Compound  Symmetry  System  Method  Remark  Result
LaPdIn2Si (lanthanum palladium indium silicide)  No. 44  -  PBEsol  -  near-Fermi-level density of states (DOS, window half-width ≈ 0.2 eV) 0.262 states/eV per atom; modulus of rigidity (Hill average) 39.60 GPa; Hill Young's modulus EH 103.3 GPa; unscreened plasma energy averaged over polarisation directions 3.388 eV; directionally averaged resistivity–mean free path product 27.41 10⁻¹⁶ Ω m²; Poisson's ratio from the Hill-averaged bulk and shear moduli 0.304
Mg-Nb-Au compound Mg3NbAu4  No. 123  +1% biaxial strain in the (001) plane  HISS+SOC  doubtful: the k-mesh, or the interpolation on it, may be too coarse  near-Fermi-level density of states (DOS, window half-width ≈ 0.2 eV) 0.337 states/eV per atom
TiRu2MoN4 (titanium ruthenium molybdenum nitride)  No. 156  -  PBEsol  -  near-Fermi-level density of states (DOS, window half-width ≈ 0.2 eV) 0.730 states/eV per atom
Ti-Ga compound TiGa7  No. 225  +1% biaxial strain in the (001) plane  PBEsol+SOC  -  near-Fermi-level density of states (DOS, window half-width ≈ 0.2 eV) 0.536 states/eV per atom; E_strained − E_unstrained 1.211 meV/atom; average of the two in-plane principal stresses (tension taken as positive) 1.100 GPa
Sr-Ag-In compound SrAg5In  No. 119  (100) slab, 10.8 Å film  r2SCAN  doubtful  near-Fermi-level density of states (DOS, window half-width ≈ 0.2 eV) 0.310 states/eV per atom
Y5ScGa2O2  Amm2  -  HSE06  -  near-Fermi-level density of states (DOS, window half-width ≈ 0.2 eV) 0.544 states/eV per atom
Cu3SbS4  No. 215  -  r2SCAN  -  near-Fermi-level density of states (DOS, window half-width ≈ 0.2 eV) 0.221 states/eV per atom
Cd-Y-Al compound CdYAl  No. 194  -  LDA  -  near-Fermi-level density of states (DOS, window half-width ≈ 0.2 eV) 0.690 states/eV per atom
Ir-Pt-Ni compound Ir2PtNi  No. 119  -  r2SCAN  -  near-Fermi-level density of states (DOS, window half-width ≈ 0.2 eV) 1.123 states/eV per atom; ⟨vF⟩ 3.519 10⁵ m/s
Hf3TaP4  P3m1  -  PBEsol+SOC  -  near-Fermi-level density of states (DOS, window half-width ≈ 0.2 eV) 0.341 states/eV per atom
NiAs-type scandium monotelluride  -  -  r2SCAN  -  near-Fermi-level density of states (DOS, window half-width ≈ 0.2 eV) 0.773 states/eV per atom
Mg-Sc-Cu compound Mg2ScCu3  No. 123  -  SG4  -  near-Fermi-level density of states (DOS, window half-width ≈ 0.2 eV) 0.459 states/eV per atom
PdNi2Si6 (palladium nickel silicide)  No. 139  -  PBEsol  -  near-Fermi-level density of states (DOS, window half-width ≈ 0.2 eV) 0.318 states/eV per atom
Ta3ZnN (tantalum zinc nitride)  No. 63  at 6 GPa  r2SCAN  -  near-Fermi-level density of states (DOS, window half-width ≈ 0.2 eV) 0.338 states/eV per atom
niobium monoselenide  No. 187  -  HSE06  -  near-Fermi-level density of states (DOS, window half-width ≈ 0.2 eV) 0.548 states/eV per atom; ⟨vF⟩ 6.067 10⁵ m/s
dimanganese phosphide  No. 140  -  PBEsol  -  near-Fermi-level density of states (DOS, window half-width ≈ 0.2 eV) 1.188 states/eV per atom; modulus of rigidity (Hill average) 102.0 GPa; Hill Young's modulus EH 271.5 GPa; elastic tensor component C11 452.2 GPa; elastic tensor component C12 234.9 GPa; elastic tensor component C13 198.9 GPa